DFT results

compound, symmetry, functional, result
ZrTi₂V₂N₅, Immm, SevenNet-l3i5 (machine-learned potential), unit cell volume 193.7 Å³; number of formula units Z 2; volume per atom 9.686 Å³
SrLaCo, Cmcm, MACE-MPA-0 (machine-learned potential), unit cell volume 400.9 Å³; number of atoms in the cell 12